First-principles data

Task: estimate the PBEsol result for CuInW2S8 [C2/c].
Answer: mean distance from the S site to its first shell of neighbours 2.485 Å

Q: What does r2SCAN give for SrPdAl [Pbcm]?
A: The field gradient Vzz (Sr) is -7.00 ×10²¹ V/m², the field gradient's asymmetry (Sr) is 0.20, the quadrupole coupling size (Sr) is 51.6 MHz, the highest NQR line (Sr) is 8.58 MHz, the field gradient Vzz (Pd) is 8.93 ×10²¹ V/m² and the field gradient's asymmetry (Pd) is 0.03.

Task: estimate the r2SCAN with HSE06 band edges result for iron replacing magnesium (FeMg) in MgZn<sub>2</sub>S<sub>3</sub> [Imm2, #44] (Δμ at the growth limit of lowest defect ΔH<sub>f</sub>).
Answer: formation energy with Fermi level at valence band top (charge +1) -1.10 eV, formation energy with Fermi level at valence band top (charge 0) 0.18 eV and formation energy with Fermi level at valence band top (charge -1) 3.42 eV

Q: What does r2SCAN+U give for Ac2MnScO6 [P4/mmm]?
A: The interband ε2 (0.5 eV) is 1.8, the interband ε2 (0.75 eV) is 2.0, the interband ε2 (1 eV) is 1.6, the interband ε2 (1.25 eV) is 1.1, the interband ε2 (1.5 eV) is 0.73 and the interband ε2 (2 eV) is 0.24.